Computed values

compound, symmetry, functional, formation energy from the elements [eV per atom]
monoclinic Sr8Sn2Si, "C2/m, #12", r²SCAN, -0.4
tetragonal SmRu4B4, "I41/acd, #142", r²SCAN, -0.5
monoclinic NaGeSiN3, "Cm, #8", HSE06+D3, -0.8
Hf2Co3Ir, R-3m, r²SCAN, -0.5